r²SCAN shifted to the HSE06 gap run on Li6Zr6HCl18 (P1) finished: theoretical onset above band gap = 0.03 eV, onset of direct absorption at 10 per μm = 1.88 eV, direct absorption at 589 nm = 0.24 per μm, efficiency of an ideal solar cell 0.5 μm thick by direct absorption = 14.4 %
r²SCAN+rVV10 shifted to the HSE06 gap run on Na6Sn2Se7 (C2/c) finished: refractive index at long wavelengths = 2.24, electronic permittivity = 5.00, refractive index at 589 nm = 2.43, birefringence at long wavelengths = 0.104, birefringence at 589 nm = 0.169, onset of direct absorption at 1 per μm = 2.50 eV
r2SCAN meta-GGA run on Y6Pt2N (P21/c) finished: states at Fermi level with spin-orbit coupling = 0.96 per eV per atom, cohesive energy with spin-orbit coupling = 5.47 eV/atom
r²SCAN+rVV10 run on C19H14O2S3 (P-1) finished: electron mass (at 17° from b) = 4.2 m_e, electron mass (at 23° from [101]) = 14 m_e, electron mass (at 10° from [10−1]) = 30 m_e
r2SCAN meta-GGA run on Ca2SnS3 (Immm) finished: density = 3.431 g/cm³, mean distance to the nearest neighbour = 2.852 Å, lattice constant a = 4.058 Å, lattice constant b = 5.738 Å, lattice constant c = 12.26 Å, mean distance from the Ca site to its 6 nearest neighbours = 2.861 Å
r2SCAN meta-GGA run on BaZrO3 (R-3) finished: distance to the next valence band = 0.05 eV
r²SCAN+U run on CuCo3(PO4)4 (Pm), temperature: 300 K finished: median speed (heat carriers along the best direction) = 2.5 km/s, median lifetime (heat carriers along the best direction) = 3.4 ps
PBEsol+DMFT run on V3W (Fm-3m) finished: largest lasting moment of a d shell in the paramagnet = 0.399 μB, largest instantaneous moment of a d shell = 1.926 μB, mass enhancement of the quasiparticles = 1.282
r2SCAN meta-GGA run on Tl2MnSnCl6(11-20) (R-3), thickness t = 11.1 Å (remark: not the ground state) finished: surface electron affinity = 3.28 eV
r2SCAN meta-GGA run on CoRh3Sb4 (Pm) finished: mean Bader charge (Co) = -0.04 e, mean Bader charge (Rh) = -0.51 e, mean Bader charge (Sb) = 0.40 e
DFT-LDA run on Zr2W2C3 (Imm2) finished: density of states within about 0.2 eV of the Fermi level = 0.458 states/eV per atom
r2SCAN meta-GGA run on Sc2Mg3Ag2Au (P-4m2) finished: interband ε2 (0.5 eV) = 95, interband ε2 (0.75 eV) = 51, interband ε2 (1 eV) = 25, interband ε2 (1.25 eV) = 18, interband ε2 (1.5 eV) = 11, interband ε2 (2 eV) = 11